Computed values

According to HSE, Si_La-N_O in hexagonal lanthana (remark: N_O–Si_La(+5) may not be converged) has a metastable (5+/4+) level relative to the valence band maximum of 1.85 eV and a metastable (5+/4+) level's depth below the conduction band minimum of 3.46 eV.
According to HSE, Sr_Zr-Nb_Zr in baddeleyite (zirconium dioxide) (remark: the host may rearrange around Nb_Zr–Sr_Zr(+1)) has a metastable (1+/0) level relative to the valence band maximum of 1.20 eV and a metastable (1+/0) level's depth below the conduction band minimum of 4.01 eV.